According to phonons alone in r2SCAN, at 300 K, LiGa2Al2 (I4/mmm) has a mean free path of electrons at 300 K in r2SCAN of 11.2 nm.

At the PBEsol level, TaSiC2 (R-3m) shows a lattice constant a of 2.974 Å, a lattice constant c of 15.17 Å, a density of 9.993 g/cm³ and a mean distance to the nearest neighbour of 2.092 Å.

According to r2SCAN+D3(BJ), a two-dimensional (2D) nanosheet of AsPTe₃ (C2/m) (thickness of 2 layers) (remark: doubtful) has a cleavage energy of 0.46 J/m2.

According to r2SCAN, Lu₂TiO₅ (C2/m) has a density of 8.03 g/cm³ and a cohesive energy of 7.11 eV/atom.